First-principles data

crystal  space group  case  functional  result
tetragonal yttrium silver silicide YAg2Si2(101)  I4/mmm  top layer Ag, then Si and, on the other side, top layer Y, then Ag  r2SCAN  mean surface energy γ 1.42 J m⁻²; average isotropic surface stress (positive = tensile) 0.7 N/m
orthorhombic zinc manganese chromium sulfide ZnMnCrS4(001)  Imma  top layer 2 S, then 2 Mn and, on the other side, top layer Zn, then Cr2S4  r2SCAN  mean surface energy γ 0.63 J m⁻²; average isotropic surface stress (positive = tensile) 0.6 N/m
trigonal Mg2SiO4 (magnesium orthosilicate)  P-3m1  (10-10) face, top layer O, then 2 Mg and, on the other side, top layer SiO, then 2 O  r2SCAN  mean surface energy γ 1.81 J m⁻²; position of filled surface states above the valence band edge 0.58 eV; lowest empty surface level below the bottom of the conduction band 1.43 eV; average isotropic surface stress (positive = tensile) 0.1 N/m
half-Heusler PdScSb(100)  -  top layer Pd, then ScSb and, on the other side, top layer ScSb, then Pd  r2SCAN  mean surface energy γ 1.32 J m⁻²; average isotropic surface stress (positive = tensile) 1.1 N/m
Nb4Fe2N  Fd-3m  (110) surface, ending in Fe over 2 Nb and, on the other side, ending in Nb3Fe2N over Fe  r2SCAN  mean surface energy γ 2.70 J m⁻²; average isotropic surface stress (positive = tensile) 2.6 N/m
low-temperature Ru2Ge3(100)  -  top layer Ge, then 2 Ru and, on the other side, top layer Ge, then Ge and Ru  r2SCAN  mean surface energy γ 2.02 J m⁻²; average isotropic surface stress (positive = tensile) 2.2 N/m
hexagonal Ni2La2SbAs(0001)  P-6m2  top layer NiSb, then La and, on the other side, top layer La, then NiAs  r2SCAN  mean surface energy γ 1.44 J m⁻²; average isotropic surface stress (positive = tensile) 1.8 N/m
A15 Mo3Pt  Pm-3n  (110) surface, ending in Pt over Mo and, on the other side, ending in Mo over Mo and Mo  r2SCAN  mean surface energy γ 3.17 J m⁻²; average isotropic surface stress (positive = tensile) 2.8 N/m